Within HSE06 hybrid DFT, the oxygen-oxygen pair (OAs–OAs) in zinc-blende aluminum arsenide (remark: the host may rearrange around O_As–O_As(-2)) is found to have a net spin magnetic moment ms at defect charge -2 of 0 μB.

Cu4 Si4 Zr3 (C2/m) was studied in DFT (PBEsol), where its mean density of states in a window of roughly ±0.4 eV centred on EF equals 0.421 states/eV per atom.

Within r2SCAN+U, CsGeVF6 (P1) is found to have a hull distance of 103 meV atom⁻¹ and a mass density of 3.64 g/cc.

Within r2SCAN meta-GGA, Al3 Ga2 Zr1 (C2/c) (remark: elastically unstable) is found to have an elastic constant C46 of 8.1 GPa.